{"formula": "Sc2In3Ga2N7", "sg": "I4mm", "xc": "PET-OMat-S (machine-learned potential)", "cell volume (Z = 2) [Å³]": 331.2, "volume per atom [Å³]": 11.83}
{"formula": "K₂YTe₂F", "sg": "Cmmm, no. 65", "xc": "PBEsol", "conventional cell volume (12 atoms) [Å³]": 365.2}
{"formula": "BiSnTe", "sg": "P4/nmm, no. 129", "xc": "r²SCAN+rVV10", "unit cell volume [Å³]": 192.1, "number of atoms in the cell": 6}
{"formula": "CaCdF₄", "sg": "P4/mmm, no. 123", "xc": "PET-OMat-S (machine-learned potential)", "unit cell volume [Å³]": 83.46, "number of formula units Z": 1}
{"formula": "Zr28WAl13C14", "sg": "P-6", "xc": "r2SCAN", "cell volume [Å³]": 967.7, "number of formula units Z": 1}
{"formula": "FeTe", "sg": "P6₃/mmc, no. 194", "xc": "MACE-MPA-0 (machine-learned potential)", "unit cell volume [Å³]": 73.98, "number of formula units Z": 2}
{"formula": "trigonal Mg₃Bi₂", "xc": "r2SCAN", "volume of the conventional unit cell (Z = 1) [Å³]": 139.7, "volume per atom [Å³]": 27.93}
{"formula": "YGa3N4", "sg": "Pmm2", "xc": "BEEF-vdW", "volume of the unit cell (Z = 1) [Å³]": 106.9}